rhombohedral Y4N3 (R-3m) was studied in DFT-r2SCAN, where its volume of the unit cell (hexagonal axes) equals 365.4 Å³ and its number of atoms in the cell equals 21.
orthorhombic PdNiGeSi (Pmm2) was studied in SevenNet-0 (machine-learned potential), where its volume of the unit cell (4 atoms) equals 55.55 Å³.
Within DFT-r2SCAN, monoclinic KNaGa2Ti4O12 (P2_1/m) is found to have a volume of the unit cell of 504.8 Å³ and a number of formula units Z of 2.
orthorhombic Y(CN2)F (Cmcm) was studied in DFT-r2SCAN, where its volume of the unit cell equals 235.4 Å³ and its number of formula units Z equals 4.
Within DFT-r2SCAN, trigonal Pa2CmO6 (P-3m1) is found to have a volume of the unit cell (9 atoms) of 123.2 Å³.
Within DFT-r2SCAN, tetragonal Ba2SbTaO6 (P4/mmm) is found to have a volume of the unit cell (Z = 1) of 150.8 Å³.
tetragonal AuAlS2 (I-42d) was studied in DFT-r2SCAN, where its volume of the unit cell equals 333.1 Å³ and its number of atoms in the cell equals 16.
Within DFT-r2SCAN, Ni4Al3Si2 (R-3m) is found to have a volume of the unit cell (hexagonal axes) of 331.6 Å³ and a number of formula units Z of 3.
Within PET-OMat-S (machine-learned potential), trigonal GaVCSn (P3m1) is found to have a volume of the unit cell of 69.15 Å³, a number of atoms in the cell of 4 and a volume per atom of 17.29 Å³.
Within PBE+D3, InAlP2 (Pmc21) is found to have a volume of the unit cell of 185.2 Å³ and a number of formula units Z of 2.
Within PBEsol+D3(BJ), Cd4S3Te (Pmn21) is found to have a volume of the unit cell (16 atoms) of 422.1 Å³.
Within DFT-PBEsol, tetragonal GePb4C4Sn (I-4) is found to have a volume of the unit cell (20 atoms) of 398.1 Å³.
monoclinic In2Ga2PSbAsN (Pm) was studied in r2SCAN+SOC, where its volume of the unit cell (Z = 1) equals 181.6 Å³.
orthorhombic Ca3Cu4Ge4 (Immm) was studied in r2SCAN+rVV10, where its volume of the unit cell equals 413.2 Å³ and its number of formula units Z equals 2.
orthorhombic NbVNiRh (Pmmm) was studied in DFT-r2SCAN, where its volume of the unit cell equals 55.12 Å³ and its number of atoms in the cell equals 4.
monoclinic Sc5GeTe5 (C2/m) was studied in r2SCAN+rVV10, where its volume of the unit cell (Z = 2) equals 576.8 Å³.
parakeldyshite (Na2ZrSi2O7) (P-1) was studied in DFT-r2SCAN, where its volume of the unit cell equals 298.1 Å³ and its number of atoms in the cell equals 24.
monoclinic Ag3Al5 (C2/m) was studied in DFT-r2SCAN, where its volume of the unit cell equals 262.7 Å³, its number of formula units Z equals 2 and its volume per atom equals 16.42 Å³.
orthorhombic Cs3TaO2S2 (Imm2) was studied in DFT-PBEsol, where its volume of the unit cell (Z = 2) equals 569.1 Å³.
Within DFT-PBEsol, monoclinic RbGeH2 (C2) is found to have a volume of the unit cell of 379.5 Å³ and a number of atoms in the cell of 16.
CoNiAl2 (P4/mmm) was studied in DFT-PBEsol, where its volume of the unit cell (Z = 1) equals 46.00 Å³.
monoclinic Na2CaAl2SiO4(PO4)2 (Cc) was studied in DFT-r2SCAN, where its volume of the unit cell equals 904.8 Å³ and its number of formula units Z equals 4.
tetragonal ZrRhAg2 (I4/mmm) was studied in DFT (LDA), where its volume of the unit cell equals 128.9 Å³, its number of formula units Z equals 2 and its volume per atom equals 16.11 Å³.
HfTiW2Si4 (Pm) was studied in PET-OMat-S (machine-learned potential), where its volume of the unit cell equals 121.1 Å³ and its number of formula units Z equals 1.